hexagonal PbAl5Ra5 in P-6m2 by r2SCAN meta-GGA -> N_6d(E_F) of Ra in states/(eV·Ra atom) 0.39, N_3p(E_F) of Al in states/(eV·Al atom) 0.30, N_6s(E_F) of Pb in states/(eV·Pb atom) 0.013, N_6p(E_F) of Pb in states/(eV·Pb atom) 0.23
Hf5NbSi4 in P4/m by r2SCAN meta-GGA -> N_5d(E_F) of Hf in states/(eV·Hf atom) 0.71, N_4d(E_F) of Nb in states/(eV·Nb atom) 0.81, N_3p(E_F) of Si in states/(eV·Si atom) 0.095